Calculated properties

DFT-r2SCAN predicts that IO$_{6}$RhTl [P312, No. 149] has an E$_{form}$ of -0.57 eV/atom.